{"compound": "SnHfO₄", "space_group": "Cmmm", "method": "r²SCAN+rVV10", "unit cell volume (Z = 2) [Å³]": 147.2, "volume per atom [Å³]": 12.27}
{"compound": "α-cesium lead triiodide", "space_group": "Pm3̄m", "method": "DFT-PBE", "unit cell volume (5 atoms) [Å³]": 263.1, "volume per atom [Å³]": 52.62}